Calculated properties

Task: estimate the hybrid DFT (HSE06) result for Cs2NpSe2Br2 in I4/mmm.
Answer: calculated energy band gap 1.22 eV

Task: estimate the hybrid DFT (HSE06) result for CH4FrN3 in Pnma.
Answer: calculated energy band gap 5.03 eV

Task: estimate the hybrid DFT (HSE06) result for the (100) facet of BaRhGe3 in I4mm (thickness t = 4.5 Å).
Answer: calculated energy band gap 0.00 eV

Task: estimate the hybrid DFT (HSE06) result for Ag2AuSbTe4 in P2/m.
Answer: calculated energy band gap 0.00 eV

Task: estimate the r2SCAN+rVV10 result for MgGaBi2 in P4/mmm.
Answer: calculated energy band gap 0.00 eV

Task: estimate the hybrid DFT (HSE06) result for La2NiPdAs2 in P-6m2.
Answer: calculated energy band gap 0.00 eV

Q: What does hybrid DFT (HSE06) give for AgPdRhO4 in Imma?
A: The calculated energy band gap is 1.21 eV.

Q: What does DFT (r2SCAN) give for SmPd5Zn2 in I4/mmm (remark: 4f levels left out)?
A: The calculated energy band gap is 0.00 eV.

Q: What does hybrid DFT (HSE06) give for C3H11N6O3PS2 in P-1?
A: The calculated energy band gap is 4.75 eV.

Task: estimate the hybrid DFT (HSE06) result for Ca3Co2Si4O14 in Cm.
Answer: calculated energy band gap 3.34 eV

Q: What does r2SCAN+rVV10 give for KYMnS3 in Cmcm?
A: The calculated energy band gap is 2.03 eV.

Q: What does hybrid DFT (HSE06) give for FeGeF4 in C2/c?
A: The calculated energy band gap is 3.62 eV.